Simulation summary

Q: What does r²SCAN give for ordered Rb0.5Li2.5Sb in R-3m?
A: The G is 18.1 GPa and the elastic modulus is 43 GPa.

Task: estimate the r²SCAN result for LaPt2B in P6222.
Answer: G 35 GPa and elastic modulus 97 GPa

Task: estimate the r²SCAN result for PbPdF6 in R-3m.
Answer: G 21 GPa and elastic modulus 57 GPa

Q: What does r²SCAN+rVV10 give for Ag2CdSe2 in P-3m1?
A: The G is 16 GPa and the elastic modulus is 44.7 GPa.

Q: What does r²SCAN give for ScMgHg2 in Fm-3m?
A: The G is 32 GPa and the elastic modulus is 84 GPa.

Q: What does r²SCAN give for TaZnGa in P4122?
A: The G is 115 GPa and the elastic modulus is 282 GPa.

Task: estimate the r²SCAN result for W10C9 in R-3m.
Answer: G 219 GPa and elastic modulus 552 GPa

Q: What does PBE give for TmIr3B4 in P63/m?
A: The G is 117.4 GPa and the elastic modulus is 305 GPa.